DFT results

Calculations on Ba4CaCu2O6(CO3) in Amm2 with r2SCAN+U yield an electrons per atom (filled shells, Ba 5p) of 5.9, a band centre from the valence band top (filled shells, Ba 5p) of -11.69 eV, an electrons per atom (filled shells, Cu 3d) of 9.3, a band centre from the valence band top (filled shells, Cu 3d) of -3.35 eV, an electrons per atom (filled shells, C 2p) of 1.4 and a band centre from the valence band top (filled shells, C 2p) of -7.19 eV.
With DFT-r2SCAN, we obtain for tetragonal MgGa2Sn in P4/mmm, #123 an electrons per atom (filled shells, Ga 4s) of 1.5, a band centre from the Fermi level (filled shells, Ga 4s) of -5.39 eV, an electrons per atom (filled shells, Ga 4p) of 2.1, a band centre from the Fermi level (filled shells, Ga 4p) of -3.77 eV, an electrons per atom (filled shells, Sn 5s) of 1.5 and a band centre from the Fermi level (filled shells, Sn 5s) of -6.97 eV.
With DFT-r2SCAN, we obtain for cubic Mo6AlGe in Pm-3, #200 an electrons per atom (filled shells, Ge 4p) of 2.8 and a band centre from the Fermi level (filled shells, Ge 4p) of -4.33 eV.
With r2SCAN+rVV10, we obtain for Y7C3OI6 in Pmma an electrons per atom (filled shells, Y 4d) of 1.7, a band centre from the Fermi level (filled shells, Y 4d) of -3.31 eV, an electrons per atom (filled shells, C 2p) of 3.4, a band centre from the Fermi level (filled shells, C 2p) of -2.12 eV, an electrons per atom (filled shells, O 2p) of 4.8 and a band centre from the Fermi level (filled shells, O 2p) of -5.97 eV.
With DFT-r2SCAN, we obtain for orthorhombic Hf5Rh6In in Immm, #71 an electrons per atom (filled shells, In 5p) of 2.4 and a band centre from the Fermi level (filled shells, In 5p) of -3.62 eV.
With DFT-r2SCAN, we obtain for monoclinic La2Ir2Zn3 in C2/m, #12 an electrons per atom (filled shells, Zn 3d) of 9.9 and a band centre from the Fermi level (filled shells, Zn 3d) of -7.27 eV.
Calculations on VIrZn2 in F-43m with DFT-r2SCAN yield an electrons per atom (filled shells, V 3d) of 4.2, a band centre from the valence band top (filled shells, V 3d) of -1.97 eV, an electrons per atom (filled shells, Ir 5d) of 8.2, a band centre from the valence band top (filled shells, Ir 5d) of -3.33 eV, an electrons per atom (filled shells, Zn 3d) of 10 and a band centre from the valence band top (filled shells, Zn 3d) of -7.63 eV.
Calculations on tetragonal BaZnBi2 in I4/mmm, #139 with r2SCAN+rVV10 yield an electrons per atom (filled shells, Ba 5p) of 6.0, a band centre from the Fermi level (filled shells, Ba 5p) of -13.79 eV, an electrons per atom (filled shells, Zn 3d) of 10, a band centre from the Fermi level (filled shells, Zn 3d) of -7.59 eV, an electrons per atom (filled shells, Bi 6s) of 1.9 and a band centre from the Fermi level (filled shells, Bi 6s) of -10.68 eV.
With r2SCAN+rVV10, we obtain for triclinic C6H7K2NO9S in P-1, #2 an electrons per atom (filled shells, N 2p) of 1.9, a band centre from the valence band top (filled shells, N 2p) of -8.08 eV, an electrons per atom (filled shells, H 1s) of 0.5, a band centre from the valence band top (filled shells, H 1s) of -6.51 eV, an electrons per atom (filled shells, S 3p) of 1.3 and a band centre from the valence band top (filled shells, S 3p) of -7.12 eV.
Calculations on Y3PtGe3 in C2/m with DFT-r2SCAN yield an electrons per atom (filled shells, Ge 4p) of 3.0 and a band centre from the Fermi level (filled shells, Ge 4p) of -2.92 eV.
With DFT-r2SCAN, we obtain for orthorhombic Y2CoRuGa in Imm2, #44 an electrons per atom (filled shells, Y 4d) of 2.0, a band centre from the Fermi level (filled shells, Y 4d) of -2.16 eV, an electrons per atom (filled shells, Co 3d) of 7.8, a band centre from the Fermi level (filled shells, Co 3d) of -2.13 eV, an electrons per atom (filled shells, Ru 4d) of 7.5 and a band centre from the Fermi level (filled shells, Ru 4d) of -2.15 eV.
With DFT-r2SCAN, we obtain for trigonal NaPbGaF6 in P312, #149 an electrons per atom (filled shells, Ga 4p) of 0.6, a band centre from the valence band top (filled shells, Ga 4p) of -3.87 eV, an electrons per atom (filled shells, F 2p) of 5.6 and a band centre from the valence band top (filled shells, F 2p) of -2.52 eV.
With DFT-r2SCAN, we obtain for tetragonal MgZr2Pt2 in P4/mbm, #127 an electrons per atom (filled shells, Zr 4d) of 3.1, a band centre from the Fermi level (filled shells, Zr 4d) of -2.53 eV, an electrons per atom (filled shells, Pt 5d) of 8.9 and a band centre from the Fermi level (filled shells, Pt 5d) of -3.94 eV.
Calculations on GaAmTeO6 in P-31c with DFT-r2SCAN yield an electrons per atom (filled shells, O 2p) of 4.9 and a band centre from the valence band top (filled shells, O 2p) of -4.13 eV.
With DFT-r2SCAN, we obtain for tetragonal Sc5ZrIr4 in P4/mmm, #123 an electrons per atom (filled shells, Sc 3d) of 1.8, a band centre from the Fermi level (filled shells, Sc 3d) of -2.65 eV, an electrons per atom (filled shells, Zr 4d) of 3.3, a band centre from the Fermi level (filled shells, Zr 4d) of -0.96 eV, an electrons per atom (filled shells, Ir 5d) of 8.1 and a band centre from the Fermi level (filled shells, Ir 5d) of -3.10 eV.
With r2SCAN+U, we obtain for orthorhombic La2Ti3VO10 in C222, #21 an electrons per atom (filled shells, V 3d) of 3.3, a band centre from the Fermi level (filled shells, V 3d) of -2.88 eV, an electrons per atom (filled shells, O 2p) of 4.9 and a band centre from the Fermi level (filled shells, O 2p) of -5.45 eV.
Calculations on orthorhombic cobalt arsenic sulfide in Pca2_1, #29 with DFT-r2SCAN yield an electrons per atom (filled shells, Co 3d) of 7.9, a band centre from the valence band top (filled shells, Co 3d) of -1.41 eV, an electrons per atom (filled shells, As 4s) of 1.7, a band centre from the valence band top (filled shells, As 4s) of -10.56 eV, an electrons per atom (filled shells, As 4p) of 3.3 and a band centre from the valence band top (filled shells, As 4p) of -3.40 eV.
With r2SCAN+rVV10, we obtain for orthorhombic CsTa2S4 in Pnnm, #58 an electrons per atom (filled shells, Cs 5p) of 6.0, a band centre from the Fermi level (filled shells, Cs 5p) of -9.61 eV, an electrons per atom (filled shells, Ta 5d) of 3.9, an electrons per atom (filled shells, S 3p) of 4.6 and a band centre from the Fermi level (filled shells, S 3p) of -3.71 eV.
With r2SCAN+U, we obtain for monoclinic CuCoRhF6 in Pc, #7 an electrons per atom (filled shells, F 2p) of 5.7 and a band centre from the Fermi level (filled shells, F 2p) of -6.34 eV.
With DFT-r2SCAN, we obtain for orthorhombic Co5Rh in Amm2, #38 an electrons per atom (filled shells, Co 3d) of 7.7, a band centre from the Fermi level (filled shells, Co 3d) of -2.70 eV, an electrons per atom (filled shells, Rh 4d) of 8.4 and a band centre from the Fermi level (filled shells, Rh 4d) of -3.22 eV.
With DFT-r2SCAN, we obtain for monoclinic Sn2P5O15 in Pc, #7 an electrons per atom (filled shells, Sn 5s) of 1.5, a band centre from the valence band top (filled shells, Sn 5s) of -4.08 eV, an electrons per atom (filled shells, Sn 5p) of 1.0, a band centre from the valence band top (filled shells, Sn 5p) of -5.33 eV, an electrons per atom (filled shells, P 3p) of 1.0 and a band centre from the valence band top (filled shells, P 3p) of -7.14 eV.
Calculations on triclinic ZrTe2At2 in P-1, #2 with r2SCAN+rVV10 yield an electrons per atom (filled shells, Zr 4d) of 2.9, a band centre from the valence band top (filled shells, Zr 4d) of -2.31 eV, an electrons per atom (filled shells, Te 5s) of 1.9, a band centre from the valence band top (filled shells, Te 5s) of -11.04 eV, an electrons per atom (filled shells, Te 5p) of 4.1 and a band centre from the valence band top (filled shells, Te 5p) of -2.71 eV.
With DFT-r2SCAN, we obtain for AgPdZr2F11 in C2/m an electrons per atom (filled shells, Ag 4d) of 9.9, a band centre from the valence band top (filled shells, Ag 4d) of -0.75 eV, an electrons per atom (filled shells, Pd 4d) of 8.2, a band centre from the valence band top (filled shells, Pd 4d) of -2.41 eV, an electrons per atom (filled shells, Zr 4d) of 1.5 and a band centre from the valence band top (filled shells, Zr 4d) of -5.76 eV.
With DFT-r2SCAN, we obtain for triclinic Rb2SbO(OH)5 in P-1, #2 an electrons per atom (filled shells, Rb 4p) of 6.0, a band centre from the valence band top (filled shells, Rb 4p) of -8.73 eV, an electrons per atom (filled shells, Sb 5s) of 0.8, a band centre from the valence band top (filled shells, Sb 5s) of -8.28 eV, an electrons per atom (filled shells, Sb 5p) of 1.2 and a band centre from the valence band top (filled shells, Sb 5p) of -4.70 eV.
With r2SCAN+U, we obtain for monoclinic Tl2AgUBr8 in P2/m, #10 an electrons per atom (filled shells, U 5f) of 2.7, a band centre from the valence band top (filled shells, U 5f) of -1.73 eV, an electrons per atom (filled shells, Br 4p) of 5.3 and a band centre from the valence band top (filled shells, Br 4p) of -2.08 eV.
With DFT-r2SCAN, we obtain for triclinic BiFeOTe2 in P1, #1 an electrons per atom (filled shells, Bi 6s) of 1.8, a band centre from the Fermi level (filled shells, Bi 6s) of -10.76 eV, an electrons per atom (filled shells, Bi 6p) of 1.9, a band centre from the Fermi level (filled shells, Bi 6p) of -4.32 eV, an electrons per atom (filled shells, Fe 3d) of 6.4 and a band centre from the Fermi level (filled shells, Fe 3d) of -3.20 eV.
Calculations on C10H6Br2Cl2CuF2N2 in P21/c with r2SCAN+rVV10 yield an electrons per atom (filled shells, H 1s) of 0.6, a band centre from the valence band top (filled shells, H 1s) of -6.42 eV, an electrons per atom (filled shells, Br 4p) of 5.0, a band centre from the valence band top (filled shells, Br 4p) of -2.88 eV, an electrons per atom (filled shells, Cl 3p) of 5.6 and a band centre from the valence band top (filled shells, Cl 3p) of -1.64 eV.
With DFT-r2SCAN, we obtain for tetragonal Sr2MgPt4Sb3 in P-4m2, #115 an electrons per atom (filled shells, Pt 5d) of 9.3, a band centre from the Fermi level (filled shells, Pt 5d) of -3.49 eV, an electrons per atom (filled shells, Sb 5s) of 1.7, a band centre from the Fermi level (filled shells, Sb 5s) of -10.24 eV, an electrons per atom (filled shells, Sb 5p) of 3.8 and a band centre from the Fermi level (filled shells, Sb 5p) of -3.94 eV.
With r2SCAN+U, we obtain for orthorhombic nickel diselenite in Pbcn, #60 an electrons per atom (filled shells, Ni 3d) of 8.2, a band centre from the valence band top (filled shells, Ni 3d) of -2.73 eV, an electrons per atom (filled shells, Se 4p) of 2.0, a band centre from the valence band top (filled shells, Se 4p) of -5.20 eV, an electrons per atom (filled shells, O 2p) of 4.8 and a band centre from the valence band top (filled shells, O 2p) of -3.22 eV.
Calculations on Ba3In2O5Te in P4/mmm with DFT-r2SCAN yield an electrons per atom (filled shells, Ba 5p) of 5.9, a band centre from the valence band top (filled shells, Ba 5p) of -12.22 eV, an electrons per atom (filled shells, In 5s) of 0.6, a band centre from the valence band top (filled shells, In 5s) of -6.18 eV, an electrons per atom (filled shells, In 5p) of 0.8 and a band centre from the valence band top (filled shells, In 5p) of -3.87 eV.
Calculations on tetragonal Y6AgIn in I4/mmm, #139 with DFT-r2SCAN yield an electrons per atom (filled shells, Y 4d) of 2.0, a band centre from the Fermi level (filled shells, Y 4d) of -1.04 eV, an electrons per atom (filled shells, Ag 4d) of 9.8, a band centre from the Fermi level (filled shells, Ag 4d) of -4.83 eV, an electrons per atom (filled shells, In 5s) of 1.2 and a band centre from the Fermi level (filled shells, In 5s) of -5.67 eV.
Calculations on cubic PdAg2Au in F-43m, #216 with DFT-r2SCAN yield an electrons per atom (filled shells, Pd 4d) of 9.5, a band centre from the Fermi level (filled shells, Pd 4d) of -2.17 eV, an electrons per atom (filled shells, Ag 4d) of 9.9, a band centre from the Fermi level (filled shells, Ag 4d) of -4.52 eV, an electrons per atom (filled shells, Au 5d) of 9.8 and a band centre from the Fermi level (filled shells, Au 5d) of -4.15 eV.